Computed values

monoclinic FePuF₅ (space group C2/c) | r2SCAN+U | Fe–F nearest-neighbor distance 1.98 Å | Pu–F nearest-neighbor distance 2.25 Å
tetragonal SrTiO3 (space group I4/mcm), F substituting for O (6-fold site), 1 in 24 | DFT (PBEsol) (remark: doubtful) | total spin moment ms of the cell 0.418 μB | largest local spin magnetic moment μ_spin 0.054 μB
tetragonal Cu₂AlBSe₄ (space group I4̄), N at the Se position (N_Se) | DD-RSH-CAM | charge-state transition level (0/1−) referenced to the VBM 0.55 eV | charge-state transition level (0/1−) under the CBM 2.54 eV
rhombohedral NaBi₂MnO₆ (space group R3) | r2SCAN+U | μ0M 0.18 T
tetragonal NbPdGe (space group I4mm) | DFT (PBEsol) | lowest optical phonon frequency at Γ (imaginary shown as negative) 121.2 cm-1
orthorhombic TiCrRu₅Ir (space group Amm2), under 8 GPa | PET-OMat-S (machine-learned potential) | lowest optical phonon frequency at Γ (imaginary shown as negative) 104.2 cm-1
orthorhombic Ag₂GeTe₂S (space group Cmc2₁) | GAM | volume 31.1 Å³ per atom
monoclinic AgCoF₃ (space group C2/m) | HSE06 hybrid DFT | maximum absolute local magnetic moment on Co (atomic-sphere integration) 2.62 μB
monoclinic Ag₂CuMnO₄ (space group P2/m) | r2SCAN+U | average Bader volume of Ag 17.6 Å³ | average Bader volume of Cu 8.6 Å³ | average Bader volume of Mn 6.9 Å³ | average Bader volume of O 11.0 Å³
cubic Ti₇NbN₈ (space group Fm3̄m), Ni at infinite dilution | r2SCAN meta-GGA (remark: it replaces Nb) | solution energy referenced to the solute chemical potential at saturation 0.88 eV | relaxation volume ΔV_rel -3.4 Å³ per solute atom | solute magnetic moment 1.4 μB
tetragonal MgBeSe₂ (space group I4̄2d) | r2SCAN meta-GGA | bulk elastic modulus 62 GPa
tetragonal MgIn₂SnAs₄ (space group I4̄2m), Cd in an interstitial position (Cdᵢ) | the study of a defect (r2SCAN+rVV10, against HSE06's band edges) | E_f(defect) at EF = (EV + EC)/2 for the most favorable chemical potentials 1.49 eV | midgap interstitial formation energy E_form relative to the elemental phase 1.23 eV
rhombohedral Ag₃AsSe₃(112̄0) on trigonal BaMg₂P₂(101̄1), lattice match 2 | r2SCAN+rVV10 with HSE06 band edges | valence band discontinuity ΔEv (positive if higher in the film) 0.341 eV | conduction band discontinuity ΔEc (positive if higher in the film) -0.0691 eV
orthorhombic CuAu₂Ga₂ (space group Cmc2₁) | r2SCAN meta-GGA | average Bader volume of Cu 12.3 Å³ | average Bader volume of Au 20.7 Å³ | average Bader volume of Ga 13.3 Å³
orthorhombic K₂CoO₃ (space group Cmcm) | r2SCAN+U shifted to the HSE06 gap | n(0) 2.03 | high-frequency dielectric constant ε∞ 4.11 | 589 nm refractive index 2.22 | long-wavelength Δn 0.253 | Δn at 589 nm 0.395 | direct absorption edge (α = 1 μm⁻¹) 2.60 eV
Sr3Al2P4 (space group Pnnm) | r2SCAN+rVV10 | electron effective mass 0.35 m₀